Within DFT (r2SCAN), monoclinic ordered K1.5Na0.5WO4 (C2/c) is found to have a phonon entropy at 50 K of 30.8 J/(mol K), a phonon entropy at 100 K of 78.4 J/(mol K), a phonon entropy at 200 K of 151.9 J/(mol K), a phonon entropy at 298 K of 204.4 J/(mol K), a phonon entropy at 600 K of 310.8 J/(mol K) and a phonon entropy at 1000 K of 395.5 J/(mol K).
rhombohedral BiInS2 (R-3m) was studied in r²SCAN+rVV10, where its phonon entropy at 50 K equals 33.2 J/(mol K), its phonon entropy at 100 K equals 77.6 J/(mol K), its phonon entropy at 200 K equals 138.0 J/(mol K), its phonon entropy at 298 K equals 176.0 J/(mol K), its phonon entropy at 600 K equals 244.4 J/(mol K) and its phonon entropy at 1000 K equals 295.2 J/(mol K).
Experimentally, KBF4 (Pnma) has a standard entropy of 130 J/(mol K) (orthorhombic, 298 K). avogadrite (KBF4) (Pnma) was studied in DFT (r2SCAN), where its phonon entropy at 50 K equals 23.4 J/(mol K), its phonon entropy at 100 K equals 60.0 J/(mol K), its phonon entropy at 200 K equals 114.0 J/(mol K), its phonon entropy at 298 K equals 154.2 J/(mol K), its phonon entropy at 600 K equals 238.8 J/(mol K) and its phonon entropy at 1000 K equals 309.6 J/(mol K).
orthorhombic Zn2GaO2N (Cmc21) was studied in DFT (r2SCAN), where its phonon entropy at 50 K equals 7.2 J/(mol K), its phonon entropy at 100 K equals 30.6 J/(mol K), its phonon entropy at 200 K equals 79.2 J/(mol K), its phonon entropy at 298 K equals 120.6 J/(mol K), its phonon entropy at 600 K equals 210.6 J/(mol K) and its phonon entropy at 1000 K equals 283.8 J/(mol K).
orthorhombic Li2CuO2 (Immm) was studied in DFT (r2SCAN), where its phonon entropy at 50 K equals 3.0 J/(mol K), its phonon entropy at 100 K equals 13.5 J/(mol K), its phonon entropy at 200 K equals 45.5 J/(mol K), its phonon entropy at 298 K equals 77.5 J/(mol K), its phonon entropy at 600 K equals 151.0 J/(mol K) and its phonon entropy at 1000 K equals 211.5 J/(mol K).
tetragonal ordered Mg0.5Zn0.5SiP2 (I-4) was studied in DFT (r2SCAN), where its phonon entropy at 50 K equals 5.6 J/(mol K), its phonon entropy at 100 K equals 22.8 J/(mol K), its phonon entropy at 200 K equals 59.2 J/(mol K), its phonon entropy at 298 K equals 89.6 J/(mol K), its phonon entropy at 600 K equals 152.8 J/(mol K) and its phonon entropy at 1000 K equals 202.0 J/(mol K).
Within r²SCAN+rVV10, trigonal Bi4SnS7 (P-3m1) is found to have a phonon entropy at 50 K of 78 J/(mol K), a phonon entropy at 100 K of 190 J/(mol K), a phonon entropy at 200 K of 358 J/(mol K), a phonon entropy at 298 K of 469 J/(mol K), a phonon entropy at 600 K of 673 J/(mol K) and a phonon entropy at 1000 K of 824 J/(mol K).
Within DFT (r2SCAN), rhombohedral Ag4SnP10 (R3m) is found to have a phonon entropy at 50 K of 52 J/(mol K), a phonon entropy at 100 K of 148 J/(mol K), a phonon entropy at 200 K of 310 J/(mol K), a phonon entropy at 298 K of 434 J/(mol K), a phonon entropy at 600 K of 675 J/(mol K) and a phonon entropy at 1000 K of 862 J/(mol K).
Within DFT (r2SCAN), orthorhombic Sr(OH)2 (Pnma) is found to have a phonon entropy at 50 K of 6.5 J/(mol K), a phonon entropy at 100 K of 24.5 J/(mol K), a phonon entropy at 200 K of 62.0 J/(mol K), a phonon entropy at 298 K of 92.0 J/(mol K), a phonon entropy at 600 K of 156.5 J/(mol K) and a phonon entropy at 1000 K of 209.5 J/(mol K).
Within DFT (r2SCAN), NaTbP2S6 (P-1) is found to have a phonon entropy at 50 K of 34 J/(mol K), a phonon entropy at 100 K of 98 J/(mol K), a phonon entropy at 200 K of 207 J/(mol K), a phonon entropy at 298 K of 287 J/(mol K), a phonon entropy at 600 K of 447 J/(mol K) and a phonon entropy at 1000 K of 571 J/(mol K).
Within DFT (r2SCAN), orthorhombic CsAlH4 is found to have a phonon entropy at 50 K of 29.4 J/(mol K), a phonon entropy at 100 K of 59.4 J/(mol K), a phonon entropy at 200 K of 102.0 J/(mol K), a phonon entropy at 298 K of 133.2 J/(mol K), a phonon entropy at 600 K of 202.8 J/(mol K) and a phonon entropy at 1000 K of 265.8 J/(mol K).
monoclinic Mg2TeO5 (C2/c) was studied in DFT (r2SCAN), where its phonon entropy at 50 K equals 4.0 J/(mol K), its phonon entropy at 100 K equals 22.4 J/(mol K), its phonon entropy at 200 K equals 73.6 J/(mol K), its phonon entropy at 298 K equals 124.0 J/(mol K), its phonon entropy at 600 K equals 239.2 J/(mol K) and its phonon entropy at 1000 K equals 335.2 J/(mol K).
Within r²SCAN+U, MnCr(PO4)2 (P21/m) is found to have a phonon entropy at 50 K of 6 J/(mol K), a phonon entropy at 100 K of 32 J/(mol K), a phonon entropy at 200 K of 102 J/(mol K), a phonon entropy at 298 K of 169 J/(mol K), a phonon entropy at 600 K of 328 J/(mol K) and a phonon entropy at 1000 K of 467 J/(mol K).
orthorhombic Cs5Nb2S4Cl9 (Immm) was studied in r²SCAN+rVV10, where its phonon entropy at 50 K equals 136 J/(mol K), its phonon entropy at 100 K equals 316 J/(mol K), its phonon entropy at 200 K equals 584 J/(mol K), its phonon entropy at 298 K equals 764 J/(mol K), its phonon entropy at 600 K equals 1098 J/(mol K) and its phonon entropy at 1000 K equals 1350 J/(mol K).
Within r²SCAN+rVV10, tetragonal TlS (I4/mcm) is found to have a phonon entropy at 50 K of 24.0 J/(mol K), a phonon entropy at 100 K of 45.2 J/(mol K), a phonon entropy at 200 K of 73.8 J/(mol K), a phonon entropy at 298 K of 92.4 J/(mol K), a phonon entropy at 600 K of 126.4 J/(mol K) and a phonon entropy at 1000 K of 151.6 J/(mol K).
tetragonal ordered Mg0.25Hg0.75Se (I-42m) was studied in r²SCAN+rVV10, where its phonon entropy at 50 K equals 24.2 J/(mol K), its phonon entropy at 100 K equals 45.4 J/(mol K), its phonon entropy at 200 K equals 74.4 J/(mol K), its phonon entropy at 298 K equals 93.2 J/(mol K), its phonon entropy at 600 K equals 127.4 J/(mol K) and its phonon entropy at 1000 K equals 152.6 J/(mol K).
Within DFT (r2SCAN), orthorhombic Cu3Sn (Cmcm) is found to have a phonon entropy at 50 K of 18.0 J/(mol K), a phonon entropy at 100 K of 57.2 J/(mol K), a phonon entropy at 200 K of 115.6 J/(mol K), a phonon entropy at 298 K of 153.2 J/(mol K), a phonon entropy at 600 K of 221.6 J/(mol K) and a phonon entropy at 1000 K of 272.4 J/(mol K).
Within DFT (r2SCAN), trigonal LaAlTeO6 (P-31c) is found to have a phonon entropy at 50 K of 11.7 J/(mol K), a phonon entropy at 100 K of 38.7 J/(mol K), a phonon entropy at 200 K of 100.8 J/(mol K), a phonon entropy at 298 K of 157.5 J/(mol K), a phonon entropy at 600 K of 287.1 J/(mol K) and a phonon entropy at 1000 K of 395.1 J/(mol K).
Within DFT (r2SCAN), monoclinic LiInMo2O8 (C2/c) is found to have a phonon entropy at 50 K of 12 J/(mol K), a phonon entropy at 100 K of 49 J/(mol K), a phonon entropy at 200 K of 140 J/(mol K), a phonon entropy at 298 K of 220 J/(mol K), a phonon entropy at 600 K of 395 J/(mol K) and a phonon entropy at 1000 K of 540 J/(mol K).
orthorhombic BaAg2ZrS4 (I222) was studied in r²SCAN+rVV10, where its phonon entropy at 50 K equals 59.2 J/(mol K), its phonon entropy at 100 K equals 132.8 J/(mol K), its phonon entropy at 200 K equals 239.2 J/(mol K), its phonon entropy at 298 K equals 311.2 J/(mol K), its phonon entropy at 600 K equals 444.8 J/(mol K) and its phonon entropy at 1000 K equals 545.6 J/(mol K).
Within DFT (r2SCAN), monoclinic VAsO4 (P21/c) is found to have a phonon entropy at 50 K of 5.4 J/(mol K), a phonon entropy at 100 K of 23.4 J/(mol K), a phonon entropy at 200 K of 66.6 J/(mol K), a phonon entropy at 298 K of 104.4 J/(mol K), a phonon entropy at 600 K of 190.2 J/(mol K) and a phonon entropy at 1000 K of 262.2 J/(mol K).
orthorhombic Ca5Al2Sb6 (Pbam) was studied in r²SCAN+rVV10, where its phonon entropy at 50 K equals 64 J/(mol K), its phonon entropy at 100 K equals 183 J/(mol K), its phonon entropy at 200 K equals 365 J/(mol K), its phonon entropy at 298 K equals 485 J/(mol K), its phonon entropy at 600 K equals 706 J/(mol K) and its phonon entropy at 1000 K equals 870 J/(mol K).
Within DFT (r2SCAN), rhombohedral ScWN3 (R3c) is found to have a phonon entropy at 50 K of 5.5 J/(mol K), a phonon entropy at 100 K of 21.0 J/(mol K), a phonon entropy at 200 K of 57.5 J/(mol K), a phonon entropy at 298 K of 90.0 J/(mol K), a phonon entropy at 600 K of 162.5 J/(mol K) and a phonon entropy at 1000 K of 222.5 J/(mol K).
Within r²SCAN+U, monoclinic Ba2MnNbO6 (C2/c) is found to have a phonon entropy at 50 K of 15 J/(mol K), a phonon entropy at 100 K of 58 J/(mol K), a phonon entropy at 200 K of 149 J/(mol K), a phonon entropy at 298 K of 224 J/(mol K), a phonon entropy at 600 K of 379 J/(mol K) and a phonon entropy at 1000 K of 502 J/(mol K).
Within DFT (r2SCAN), rhombohedral Ni3Se2 (R32) is found to have a phonon entropy at 50 K of 10.0 J/(mol K), a phonon entropy at 100 K of 43.0 J/(mol K), a phonon entropy at 200 K of 106.0 J/(mol K), a phonon entropy at 298 K of 150.5 J/(mol K), a phonon entropy at 600 K of 234.5 J/(mol K) and a phonon entropy at 1000 K of 297.5 J/(mol K).
monoclinic Co2(OH)3Br (C2/m) was studied in r²SCAN+U, where its phonon entropy at 50 K equals 14.4 J/(mol K), its phonon entropy at 100 K equals 47.7 J/(mol K), its phonon entropy at 200 K equals 111.6 J/(mol K), its phonon entropy at 298 K equals 164.7 J/(mol K), its phonon entropy at 600 K equals 280.8 J/(mol K) and its phonon entropy at 1000 K equals 378.0 J/(mol K).
cubic PdIn (Pm-3m) was studied in DFT (r2SCAN), where its phonon entropy at 50 K equals 15.8 J/(mol K), its phonon entropy at 100 K equals 39.6 J/(mol K), its phonon entropy at 200 K equals 70.6 J/(mol K), its phonon entropy at 298 K equals 89.8 J/(mol K), its phonon entropy at 600 K equals 124.2 J/(mol K) and its phonon entropy at 1000 K equals 149.6 J/(mol K).
monoclinic Tl2TeI6 (P21/c) was studied in r²SCAN+rVV10, where its phonon entropy at 50 K equals 156.6 J/(mol K), its phonon entropy at 100 K equals 286.2 J/(mol K), its phonon entropy at 200 K equals 433.8 J/(mol K), its phonon entropy at 298 K equals 522.0 J/(mol K), its phonon entropy at 600 K equals 678.6 J/(mol K) and its phonon entropy at 1000 K equals 792.9 J/(mol K).
rhombohedral YSF (R-3m) was studied in DFT (r2SCAN), where its phonon entropy at 50 K equals 6.3 J/(mol K), its phonon entropy at 100 K equals 23.1 J/(mol K), its phonon entropy at 200 K equals 57.0 J/(mol K), its phonon entropy at 298 K equals 82.2 J/(mol K), its phonon entropy at 600 K equals 131.4 J/(mol K) and its phonon entropy at 1000 K equals 168.9 J/(mol K).
double perovskite Nd2MgIrO6 was studied in DFT (r2SCAN), where its phonon entropy at 50 K equals 15 J/(mol K), its phonon entropy at 100 K equals 53 J/(mol K), its phonon entropy at 200 K equals 135 J/(mol K), its phonon entropy at 298 K equals 206 J/(mol K), its phonon entropy at 600 K equals 359 J/(mol K) and its phonon entropy at 1000 K equals 481 J/(mol K).
Within DFT (r2SCAN), monoclinic K4IrO4 (C2/m) is found to have a phonon entropy at 50 K of 29.7 J/(mol K), a phonon entropy at 100 K of 92.7 J/(mol K), a phonon entropy at 200 K of 195.3 J/(mol K), a phonon entropy at 298 K of 269.1 J/(mol K), a phonon entropy at 600 K of 413.1 J/(mol K) and a phonon entropy at 1000 K of 524.7 J/(mol K).
Within r²SCAN+rVV10, monoclinic Ba2GaSnAs (P21/m) is found to have a phonon entropy at 50 K of 43.5 J/(mol K), a phonon entropy at 100 K of 103.0 J/(mol K), a phonon entropy at 200 K of 180.0 J/(mol K), a phonon entropy at 298 K of 228.0 J/(mol K), a phonon entropy at 600 K of 314.0 J/(mol K) and a phonon entropy at 1000 K of 377.5 J/(mol K).